DFT results

Q: What does HSE give for monoclinic Hf1 Mg1 N4 Ti1 Zn1 (#10) (remark: doubtful: the cell and its end members may not have kept one structure)?
A: The enthalpy of mixing ΔH_mix from the P2/m end members Mg₂HfTiN₄ and Zn₂HfTiN₄ is -9.949 meV atom⁻¹.